crystal, symmetry, functional, cell volume V [Å³], number of atoms in the cell
ordered HgS0.5Se0.5, P3m1, PBE, 115.6, 4